Calculated properties

Formula; Space group; Case; Method; Remark; Result
Ni₅Si₂ (nickel silicide); No. 123; (211)-oriented surface, no spin; DFT (r2SCAN); -; γ_surf 2.27 J/m²
AgCuAl₂Te₄ (silver copper aluminum telluride); No. 82; at 300 K; r²SCAN+rVV10; -; "a-axis lattice thermal conductivity 4.1 W m⁻¹ K⁻¹; lattice thermal conductivity along the b axis 4.1 W m⁻¹ K⁻¹; κ_lat (c axis) 3.4 W m⁻¹ K⁻¹"
CO2; Pa-3; at 0.5 GPa; v2-sregTM; doubtful; m_h* (harmonic average over directions) 4.812 m₀
TiPtS₂Se₂; No. 156; -3% uniaxial strain along [1-100]; r²SCAN+D3(BJ); -; lowest optical phonon frequency at Γ (imaginary shown as negative) 28.27 1/cm
Zr-Tl-Sn compound Zr₁₂Tl₃Sn; No. 47; (103)-oriented surface; DFT (r2SCAN); -; γ_surf 1.70 J/m²
Y-Ni-Zn compound YNi₄Zn₈; No. 139; -; DFT (r2SCAN); -; "absorptive part of the interband relative permittivity at 3 eV 15; absorptive part of the interband relative permittivity at 5 eV 6.4"
Mo₂V₂FeCoGa₂; No. 115; -; PET-OMat-S (machine-learned potential); -; cell volume per atom 13.6 A^3/atom
Sr₂SnSe₂S₂; No. 11; -; r²SCAN+rVV10; -; "E_above_hull 40 meV/atom; E_coh 4.27 eV atom⁻¹; ρ_calc 4.41 g/cm^3; ΔE_f with SOC -1.571 eV atom⁻¹"
TiIrF₅ (titanium iridium fluoride); No. 129; -; r²SCAN+U; -; enthalpy of formation -2.63 eV atom⁻¹
Gd₂MgO₄ (gadolinium magnesium oxide); No. 164; -; DFT (r2SCAN); -; "ρ_calc 7.11 g/cm^3; signed distance to the hull of all other phases (positive above) 60 meV/atom; E_coh 6.46 eV atom⁻¹"
Mo₂CoB₂ (molybdenum cobalt boride); No. 71; -; hybrid DFT (HSE06); without LO-TO splitting; highest phonon wavenumber at q = 0 (without LO–TO splitting) 644 1/cm
Cd₂ScTaO₆ (cadmium scandium tantalum oxide); No. 14; -; DFT (r2SCAN); -; "n(O 2p) per atom summed over filled states 5.1; occupied O 2p band center relative to the valence band maximum -1.95 eV"
Y₂AlCrO₆ (yttrium aluminum chromium oxide); No. 14; -; r²SCAN+U; -; elastic modulus c46 -6.8 GPa
Ni₀.₃₇₅Mg₀.₆₂₅WO₄; No. 13; random mixed crystal; r²SCAN+U; -; enthalpy of formation -2.35 eV atom⁻¹
La-Pt-Ga compound La₂Pt₅Ga₃; No. 72; -; DFT (r2SCAN); -; "absorptive part of the interband relative permittivity at 0.5 eV 96; absorptive part of the interband relative permittivity at 0.75 eV 53; absorptive part of the interband relative permittivity at 1 eV 39; absorptive part of the interband relative permittivity at 1.25 eV 30; absorptive part of the interband relative permittivity at 1.5 eV 23; absorptive part of the interband relative permittivity at 2 eV 13"
GeSSe; -; isolated sheet; hybrid DFT (HSE06); doubtful; electron affinity χ 3.68 eV
AgAuIn₂Se₄ (silver gold indium selenide); No. 121; -; r²SCAN+rVV10; -; "absorptive part of the interband relative permittivity at 3 eV 4.0; absorptive part of the interband relative permittivity at 5 eV 6.9"
Ti₂V₂SSe₇; No. 156; -; r²SCAN+D3(BJ); -; "density of electronic states g(E) within roughly 0.4 eV on either side of the Fermi level 0.307 states/eV per atom; spin polarization ratio near the Fermi energy 13.34 %; largest local spin magnetic moment μ_spin 1.157 μB"
BaPt3; R-3m; -; DFT (r2SCAN); -; "ratio of absorption cross-section to particle volume for a small sphere suspended in water at wavelengths of 400 to 700 nm 18 μm²/μm³; ratio of absorption cross-section to particle volume for a small sphere suspended in water at wavelengths of 700 to 1350 nm 2.8 μm²/μm³"
BaMg2Bi2; P-3m1; -; r²SCAN shifted to the HSE06 gap + spin-orbit coupling; -; "theoretical onset–gap separation (E_onset − E_gap) 0.29 eV; absorption threshold for vertical transitions at α = 10 μm⁻¹ 1.55 eV; direct optical absorption coefficient α at λ = 589 nm 24 per μm; η_max of an ideal 0.5 μm thick solar cell (direct transitions only) 13.5 %"
TlInS (thallium indium sulfide); No. 63; -; DFT (r2SCAN); -; lowest optical phonon frequency at Γ (imaginary shown as negative) 27.18 1/cm
Zr-Rh-Ga compound ZrRhGa; No. 189; -; DFT (r2SCAN); -; N(E_F) 0.59 per eV per atom
ZrMoN₂ (zirconium molybdenum nitride); No. 62; (111)-oriented surface; DFT (r2SCAN); -; workfunction 3.61 eV
Co₃Ga₂Ge (cobalt gallium germanide); No. 65; -; DFT (r2SCAN); -; "absorptive part of the interband relative permittivity at 0.5 eV 18; absorptive part of the interband relative permittivity at 1 eV 6.0; absorptive part of the interband relative permittivity at 2 eV 15"